Simulation summary

r2SCAN meta-GGA gives Zr2ZnC (space group P63/mmc) an E_form of -0.58 eV per atom.
DFT-LDA predicts that Ti6MoWCo4 (space group I4/mmm) has a DOS within ~0.4 eV of E_F of 0.967 states/eV per atom.